## LiTlPbCl6 (#163)
r2SCAN+rVV10 results
mean Bader basin volume (Li): 3.6 Å³
mean Bader basin volume (Tl): 17.6 Å³
mean Bader basin volume (Pb): 24.3 Å³
mean Bader basin volume (Cl): 31.2 Å³

## Ca2Au3Zn4Sn (P-4m2)
r2SCAN results
mean Bader basin volume (Ca): 14.7 Å³
mean Bader basin volume (Au): 28.2 Å³
mean Bader basin volume (Zn): 16.5 Å³
mean Bader basin volume (Sn): 24.6 Å³

## BaSrHgAs2 (#36)
r2SCAN+rVV10 results
mean Bader basin volume (Ba): 29.7 Å³
mean Bader basin volume (Sr): 19.4 Å³
mean Bader basin volume (Hg): 27.6 Å³
mean Bader basin volume (As): 36.4 Å³

## C4H6CdClN2O4P (P-1)
r2SCAN+rVV10 results
mean Bader basin volume (Cd): 15.5 Å³
mean Bader basin volume (C): 9.2 Å³
mean Bader basin volume (P): 3.4 Å³
mean Bader basin volume (O): 18.0 Å³
mean Bader basin volume (N): 13.9 Å³
mean Bader basin volume (H): 3.3 Å³

## Mg7Pd2Ag (#156)
r2SCAN results
mean Bader basin volume (Mg): 8.0 Å³
mean Bader basin volume (Pd): 49.5 Å³
mean Bader basin volume (Ag): 46.9 Å³

## SrGa2O4 (P21)
r2SCAN results
mean Bader basin volume (Sr): 17.6 Å³
mean Bader basin volume (Ga): 9.0 Å³
mean Bader basin volume (O): 16.4 Å³

## W5As4 (#87)
r2SCAN results
mean Bader basin volume (W): 15.2 Å³
mean Bader basin volume (As): 19.1 Å³

## CaZn3Al (#107)
r2SCAN results
mean Bader basin volume (Ca): 14.6 Å³
mean Bader basin volume (Zn): 21.2 Å³
mean Bader basin volume (Al): 16.9 Å³

## Zn3Sb2 (P-421m)
r2SCAN results
mean Bader basin volume (Zn): 16.8 Å³
mean Bader basin volume (Sb): 33.1 Å³

## BaAuBi (#194)
r2SCAN+rVV10 results
mean Bader basin volume (Ba): 28.2 Å³
mean Bader basin volume (Au): 31.6 Å³
mean Bader basin volume (Bi): 37.0 Å³

## BaAl2Si2 (#139)
r2SCAN results
mean Bader basin volume (Ba): 27.4 Å³
mean Bader basin volume (Al): 8.4 Å³
mean Bader basin volume (Si): 35.4 Å³

## O3-NiO2
r2SCAN+U+rVV10 results
mean Bader basin volume (Ni): 6.7 Å³
mean Bader basin volume (O): 12.6 Å³

## KPbGaF6 (P312)
r2SCAN results
mean Bader basin volume (K): 21.2 Å³
mean Bader basin volume (Pb): 23.5 Å³
mean Bader basin volume (Ga): 6.5 Å³
mean Bader basin volume (F): 17.0 Å³

## La2MgTiO6 (#148)
r2SCAN results
mean Bader basin volume (La): 17.6 Å³
mean Bader basin volume (Mg): 4.3 Å³
mean Bader basin volume (Ti): 6.6 Å³
mean Bader basin volume (O): 12.5 Å³

## Na2SrI2Br2 (#12)
r2SCAN+rVV10 results
mean Bader basin volume (Na): 10.1 Å³
mean Bader basin volume (Sr): 20.2 Å³
mean Bader basin volume (I): 55.8 Å³
mean Bader basin volume (Br): 44.9 Å³

## TiAgB (#164)
r2SCAN results
mean Bader basin volume (Ti): 10.4 Å³
mean Bader basin volume (Ag): 20.1 Å³
mean Bader basin volume (B): 8.9 Å³

## Ca6Pd2O (#14)
r2SCAN results
mean Bader basin volume (Ca): 17.5 Å³
mean Bader basin volume (Pd): 55.8 Å³
mean Bader basin volume (O): 17.3 Å³

## Ba2ZnTeS5 (#36)
r2SCAN+rVV10 results
mean Bader basin volume (Ba): 25.8 Å³
mean Bader basin volume (Zn): 13.8 Å³
mean Bader basin volume (Te): 20.1 Å³
mean Bader basin volume (S): 28.9 Å³

## KNaZrSe3 (#15)
r2SCAN+rVV10 results
mean Bader basin volume (K): 23.6 Å³
mean Bader basin volume (Na): 9.7 Å³
mean Bader basin volume (Zr): 14.9 Å³
mean Bader basin volume (Se): 42.3 Å³

## CaBiO(CO3)F (Pcca)
r2SCAN results
mean Bader basin volume (Ca): 11.3 Å³
mean Bader basin volume (Bi): 18.3 Å³
mean Bader basin volume (C): 2.7 Å³
mean Bader basin volume (O): 13.0 Å³
mean Bader basin volume (F): 13.3 Å³

## Zr4Os2C (#227)
r2SCAN results
mean Bader basin volume (Zr): 13.7 Å³
mean Bader basin volume (Os): 25.7 Å³
mean Bader basin volume (C): 14.6 Å³

## Fe2AuAl (#99)
r2SCAN results
mean Bader basin volume (Fe): 13.0 Å³
mean Bader basin volume (Au): 21.9 Å³
mean Bader basin volume (Al): 7.2 Å³

## SrLa2In6 (#191)
r2SCAN results
mean Bader basin volume (Sr): 20.6 Å³
mean Bader basin volume (La): 26.0 Å³
mean Bader basin volume (In): 31.1 Å³

## YFe3CoB (#191)
r2SCAN results
mean Bader basin volume (Y): 14.3 Å³
mean Bader basin volume (Fe): 13.2 Å³
mean Bader basin volume (Co): 14.7 Å³
mean Bader basin volume (B): 10.3 Å³